HSE03 run on monoclinic Ag-Cu compound Ag5Cu3 [P2/m] finished: volume per atom = 15.7 Å³ per atom
r²SCAN run on tetragonal strontium ruthenium iridium germanide (SrRuIrGe2) [I-4m2] finished: volume per atom = 19.1 Å³ per atom